Calculated properties

* Sc4ZrN4 [I4/m]: r2SCAN, at 300 K with vibrations phonon-corrected volume V at 300 K from the r2SCAN meta-GGA 13.06 Å^3/atom
* Ni2GeO4 (nickel germanate) [Fd-3m]: r2SCAN, at 300 K with vibrations phonon-corrected volume V at 300 K from the r2SCAN meta-GGA 10.03 Å^3/atom
* Ti2GaC MAX phase: r2SCAN, at 300 K with vibrations phonon-corrected volume V at 300 K from the r2SCAN meta-GGA 13.74 Å^3/atom